monoclinic ZrS$_{3}$ (zirconium trisulphide) (space group #11), +4.5% shear strain between [001] and [010] by PET-MAD-S 1.6+D3(BJ) (machine-learned potential) → energy relative to the unstrained cell 2.745 meV/atom, shear stress 0.916 GPa
orthorhombic C$_{2}$Hf$_{5}$P$_{2}$Zr (space group #38), +3% biaxial strain in the (100) plane, other dimensions held by PET-OMat-S (machine-learned potential) → energy relative to the unstrained cell 31.71 meV/atom, mean in-plane stress, positive in tension 9.833 GPa
CrB-type yttrium monosilicide, -1.5% biaxial strain in the (100) plane by MACE-MPA-0 (machine-learned potential) → energy relative to the unstrained cell 4.939 meV/atom, mean in-plane stress, positive in tension -2.497 GPa
Pb2Cd2S3Te (space group Pm), +4.5% uniaxial strain along [010], other dimensions held by r2SCAN+SOC → energy relative to the unstrained cell 9.727 meV/atom, uniaxial stress, positive in tension 2.222 GPa